Calculated properties

[r²SCAN] CuHfVO5 (copper hafnium vanadium oxide) in C2/m: enthalpy of formation = -2.56 eV atom⁻¹
[r2SCAN+rVV10] SrMo2O4 (strontium molybdenum oxide) in P4/mmm: enthalpy of formation = -2.37 eV atom⁻¹
[r²SCAN] Ta3W5 in P4/mmm: enthalpy of formation = -0.12 eV atom⁻¹
[r²SCAN] Rb2TeO4 in Ama2: enthalpy of formation = -1.50 eV atom⁻¹
[r²SCAN] Ti3MoN4 (titanium molybdenum nitride) in Pm-3m: enthalpy of formation = -1.50 eV atom⁻¹
[r²SCAN] Ca3Mn2N4 (calcium manganese nitride) in C2/m: enthalpy of formation = -0.92 eV atom⁻¹
[SG4] Nb5Mo3C4 (niobium molybdenum carbide) in Cm: enthalpy of formation = -0.44 eV atom⁻¹
[r²SCAN] La-Ag-Zn compound La3Ag8Zn3 in C2/m: enthalpy of formation = -0.26 eV atom⁻¹